| crystal | space group | functional | remark | result |
|---|---|---|---|---|
| Ca3SnSe4 | Pm-3m | vdW-DF3-opt2 | - | cell volume V 207.2 Å³; number of atoms in the cell 8; volume per atom 25.90 Å³ |
| W5Ni2Rh3Ir6 | Pm | DFT-r2SCAN | - | cell volume 225.4 Å³; number of formula units Z 1 |
| Ge3Sn4C3 | R3m | CHGNet 0.3.0 (machine-learned potential) | doubtful: it relaxed to a cell whose proportions differ from the given one's by over 8% | conventional cell volume (hexagonal axes, 30 atoms) 597.8 Å³ |
| monoclinic K2SnBr6 | - | PET-OMAD-S (machine-learned potential) | - | volume of the conventional unit cell 586.1 Å³; number of atoms in the cell 18 |
| Sn2SSe | Pmm2 | SevenNet-0 (machine-learned potential) | - | unit cell volume 107.9 Å³; number of atoms in the cell 4; volume per atom 26.97 Å³ |
| KNaF2 | P4/mmm | optB88-vdW | - | conventional cell volume 65.76 Å³; number of formula units Z 1 |
| SeS3 | P1 | r²SCAN+D3(BJ) | - | unit cell volume 102.9 Å³; number of atoms in the cell 4; volume per atom 25.73 Å³ |
| Sr3Pd4Pt2Zn6 | I4/mmm | r²SCAN+rVV10 | - | unit-cell volume (Z = 2) 574.2 Å³ |
| Mn2TeO6 | P-31c | r²SCAN+rVV10 | - | cell volume V (Z = 2) 196.7 Å³ |
| Li3In17N18 | Cm | r²SCANh | - | volume of the unit cell 1113 Å³; number of atoms in the cell 76; volume per atom 14.64 Å³ |
| cubic K2Sn2O3 | - | HSEsol | - | conventional cell volume 569.5 Å³; number of atoms in the cell 28 |
| Pt4SeS3 | P-4m2 | DFT-r2SCAN | - | unit cell volume 155.0 Å³; number of formula units Z 1 |
| NOF | P212121 | HSE06+D3(BJ) | doubtful: it relaxed to a cell whose proportions differ from the given one's by over 8% | unit-cell volume (12 atoms) 198.3 Å³; volume per atom 16.53 Å³ |
| LaRh2P | Cmcm | DFT-r2SCAN | - | cell volume V (16 atoms) 292.8 Å³ |
| B2 IrAl | Pm-3m | MS2 | - | conventional cell volume (2 atoms) 26.72 Å³ |
| BeS | P63/mmc | DFT-PBE | - | volume of the unit cell 49.48 Å³; number of atoms in the cell 4; volume per atom 12.37 Å³ |
| Ba2Mn2CuAs3 | P63/mmc | DFT-r2SCAN | - | volume of the unit cell (Z = 2) 401.8 Å³ |
| MgCd2ZnO4 | Pm | DFT-PBEsol | - | unit cell volume 110.2 Å³; number of formula units Z 1; volume per atom 13.78 Å³ |
| Mn5BeTe6 | Cm | DFT-PBEsol | not the ground state | conventional cell volume 692.5 Å³; number of atoms in the cell 24; volume per atom 28.85 Å³ |
| kotulskite (PdTe) | P63/mmc | DFT-PBE | - | volume of the unit cell (Z = 2) 87.97 Å³ |
| InGa4P2As3 | Imm2 | DFT-HSE06 | - | cell volume V 455.0 Å³; number of formula units Z 2; volume per atom 22.75 Å³ |
| Ti6N5 | C2/m | DFT-r2SCAN | - | conventional cell volume 226.8 Å³; number of formula units Z 2; volume per atom 10.31 Å³ |
| Sr4Ru2CoNiSi4 | Aem2 | r²SCAN+rVV10 | - | volume of the unit cell 1138 Å³; number of formula units Z 4 |
| BeZn2S3 | P3m1 | PET-OMAD-S (machine-learned potential) | - | cell volume (6 atoms) 105.2 Å³ |
| hexagonal Pd2Si | - | DFT-HSE06 | - | cell volume (9 atoms) 125.8 Å³; volume per atom 13.98 Å³ |
| In5Ga3S8 | Cm | rev-vdW-DF2 | - | unit cell volume 787.0 Å³; number of atoms in the cell 32 |
| Ni2AgCuIn2 | P3m1 | DFT (LDA) | - | unit-cell volume (Z = 1) 86.68 Å³ |
| Zr4Ti2MoBi | Amm2 | DFT-PBEsol | - | unit cell volume 321.3 Å³; number of formula units Z 2 |
| double perovskite Ca2ZnWO6 | - | DFT (LDA) | - | unit-cell volume (20 atoms) 224.8 Å³ |
| KBa2O6I | R-3 | DFT-r2SCAN | - | unit-cell volume (hexagonal axes, 30 atoms) 487.6 Å³ |
| Mg6NiO8 | Fm-3m | r²SCAN+U | - | unit cell volume 577.2 Å³; number of formula units Z 4 |
| RuCu2Al | F-43m | LAK | - | cell volume V 209.3 Å³; number of formula units Z 4; volume per atom 13.08 Å³ |